DFT results

Sr3PdAg3 (C2/m) was studied in r²SCAN, where its number of electrons in occupied 4d states per Pd atom equals 9.7, its E_F-referenced center of mass of the occupied Pd 4d partial DOS equals -2.39 eV, its number of electrons in occupied 4d states per Ag atom equals 9.9 and its E_F-referenced center of mass of the occupied Ag 4d partial DOS equals -4.97 eV. Within r2SCAN+rVV10, K3CePr2Se6 (No. 12) is found to have a number of electrons in occupied 3p states per K atom of 6.0, a normalized first moment of the occupied K 3p projected density of states about the VBM of -14.31 eV, a number of electrons in occupied 5d states per Ce atom of 1.7, a number of electrons in occupied 4f states per Ce atom of 1.2, a normalized first moment of the occupied Ce 4f projected density of states about the VBM of -0.23 eV and a number of electrons in occupied 5d states per Pr atom of 1.8. Within r2SCAN+rVV10, CsTlSnBr6 (No. 149) is found to have a number of electrons in occupied 5p states per Cs atom of 6.0, a normalized first moment of the occupied Cs 5p projected density of states about the VBM of -7.02 eV, a number of electrons in occupied 6s states per Tl atom of 2.0, a normalized first moment of the occupied Tl 6s projected density of states about the VBM of -3.10 eV, a number of electrons in occupied 6p states per Tl atom of 0.8 and a number of electrons in occupied 5s states per Sn atom of 1.2. La2Pd6Ge3 (P-62m) was studied in r²SCAN, where its number of electrons in occupied 5d states per La atom equals 2.0, its E_F-referenced center of mass of the occupied La 5d partial DOS equals -2.61 eV, its number of electrons in occupied 4f states per La atom equals 0.2, its E_F-referenced center of mass of the occupied La 4f partial DOS equals -2.06 eV, its number of electrons in occupied 4d states per Pd atom equals 9.3 and its E_F-referenced center of mass of the occupied Pd 4d partial DOS equals -3.08 eV.